First-principles data

crystal  case  method  remark  Em in the (0 0 1) plane [eV]
La2O3  Cu migration by the interstitial mechanism, hexagonal, charge +1  hybrid DFT (HSE06)  this method missed its lab check  0.30